{"compound": "BaGa2O3S", "space_group": "Imm2", "method": "HSE06", "volume of the unit cell (Z = 4) [Å³]": 491.4}
{"compound": "Cd4ZnSe2S3", "space_group": "C2", "method": "HSE06", "volume of the unit cell [Å³]": 512.6, "number of atoms in the cell": 20}